Computed values

HLE17 run on Tl2PdHgCl6 (thallium palladium mercury chloride) in C2/m, (100) facet, 10.3 Å thick layer finished: surface electron affinity χ = 5.76 eV
PBEsol run on YWN3 (yttrium tungsten nitride) in C2/m, (010) facet, 7.1 Å thick layer finished: surface electron affinity χ = 3.89 eV
BEEF-vdW run on BaLaCuS3 in P21/m, (010) surface, 8.1 Å film (remark: doubtful: the result may have an error that comes from the set-up or the analysis) finished: surface electron affinity χ = 3.00 eV
HSE06 run on F1 Fe1 O3 Se1 (001) surface in P2_1/c, outermost layer O, subsurface Se, from the bulk band edges finished: surface electron affinity χ = 3.79 eV
HSE06 run on As1 F1 O4 Zr1 (110) surface in C2/m, outermost layer F, subsurface O, from the bulk band edges finished: surface electron affinity χ = 3.76 eV
r²SCAN+rVV10 run on SbAs3Se6 in P21/m, (001) surface, ending in Se over As, from the bulk band edges finished: surface electron affinity χ = 4.52 eV
r²SCAN run on CaMg3(CO3)4 in R32, (11-23) surface, ending in O over 2 O, O and Ca, from the bulk band edges finished: surface electron affinity χ = 1.26 eV
HSE06 run on Na3InCl6 (sodium indium chloride) in P-31c, (10-11) facet, outermost layer Cl, subsurface Na, from the bulk band edges finished: surface electron affinity χ = 2.80 eV
HSE06 run on tetragonal AgGaS2 (101) surface, outermost layer Ag, subsurface S, from the bulk band edges finished: surface electron affinity χ = 3.94 eV
MS1 run on InSn2Te3 (indium tin telluride) in P-3m1, (11-20) facet, 8.8 Å thick layer finished: surface electron affinity χ = 4.28 eV
HSE06 run on PbTi3O7 (lead titanium oxide) in P2_1/m, (100) facet, outermost layer a half layer of Pb, subsurface O, from the bulk band edges finished: surface electron affinity χ = 2.68 eV
PBEsol run on Br5 Cl1 Cs2 Ti1 (100) surface in I4mm, 7.5 Å thick layer finished: surface electron affinity χ = 4.61 eV
r²SCAN run on C2 O12 P2 Sn4 (001) surface in P2_1/c, outermost layer a half layer of Sn, subsurface O, from the bulk band edges finished: surface electron affinity χ = 3.58 eV
r²SCAN run on Sr3CaRhO6 (strontium calcium rhodium oxide) in R-3c, (02-21) facet, outermost layer O (out of SrCaO2), subsurface O and Sr, from the bulk band edges finished: surface electron affinity χ = 3.64 eV
HSE06 run on Ca1 Fe2 O24 P6 Ti2 (01-12) surface in R3, outermost layer 2 O (out of CaO3), subsurface O, from the bulk band edges finished: surface electron affinity χ = 6.87 eV
r²SCAN+D3(BJ)-ATM+SOC run on SnZnS2 (tin zinc sulfide) in Cm, ultrathin sheet, 2 layers thick (remark: doubtful) finished: surface electron affinity χ = 4.09 eV
r²SCAN run on MgCd2S3 (magnesium cadmium sulfide) in Cmc2_1, (310) facet, outermost layer MgCd2S3, subsurface MgCd2S3, from the bulk band edges finished: surface electron affinity χ = 4.18 eV
HSE06 run on Pb4 S3 Se2 Sn1 (010) surface in Cm, 4.2 Å thick layer finished: surface electron affinity χ = 2.98 eV
HSE06 run on CoSnO3 (cobalt tin oxide) in R3c, (11-20) facet, outermost layer O, subsurface O and O, from the bulk band edges finished: surface electron affinity χ = 5.26 eV
r²SCAN run on Sn6SiO8 in F-43m, (100) surface, ending in 2 O over Sn, from the bulk band edges finished: surface electron affinity χ = 3.59 eV
r²SCAN+D4+SOC run on Al2 As1 B1 P2 (100) surface in I-4m2, 7.3 Å thick layer finished: surface electron affinity χ = 4.75 eV
HSE06 run on Ba2 O9 P2 V1 (100) surface in C2/c, outermost layer O, subsurface O and Ba, from the bulk band edges finished: surface electron affinity χ = 2.17 eV
r²SCAN run on Ba2CdB6O12 in R-3, (0001) surface, ending in Ba over 3 O, from the bulk band edges finished: surface electron affinity χ = 0.40 eV
HSE06 run on TaNbO5 (tantalum niobium oxide) in P2_1/c, (001) facet, outermost layer 2 O, subsurface Nb, from the bulk band edges finished: surface electron affinity χ = 5.47 eV
HSE06 run on mullite-type Al5O6(BO3), (110) facet, outermost layer B, subsurface O, from the bulk band edges finished: surface electron affinity χ = 2.42 eV
r²SCAN run on SnSe5 (tin selenide) in C2/m, ultrathin sheet, 2 layers thick finished: surface electron affinity χ = 5.18 eV
PBEsol run on MgS in P42/mnm, (001) surface, 10.2 Å film finished: surface electron affinity χ = 3.00 eV
HSE06 run on GaVO3 (gallium vanadium oxide) in P6_3/mmc, (10-10) facet, outermost layer GaO2, subsurface V2O2, from the bulk band edges finished: surface electron affinity χ = 2.79 eV
HSE06 run on tetragonal NaAlH4 (101) surface, outermost layer Na, subsurface H, from the bulk band edges finished: surface electron affinity χ = 0.63 eV
BEEF-vdW run on CsVCl6 in F-43m, (110) surface, 10.6 Å film finished: surface electron affinity χ = 6.45 eV
r²SCAN run on LiSr2ReN4 (lithium strontium rhenium nitride) in P2_1/m, (10-2) facet, outermost layer SrN (out of Sr2N), subsurface Sr (out of Sr2N) and N, from the bulk band edges finished: surface electron affinity χ = 0.80 eV
optB88-vdW run on NiS2 (nickel sulfide) in P2_1/c, ultrathin sheet, 4 layers thick finished: surface electron affinity χ = 4.87 eV